First-principles data

We ran DFT-r2SCAN on Ba2Bi2O7 (space group Imma) (at 600 K) and found that its Λ_median of heat-carrying phonons is 17 nm, its median phonon group velocity (heat-carrying modes) is 2.4 km s⁻¹ and its median phonon scattering time for heat-carrying modes is 6.4 ps.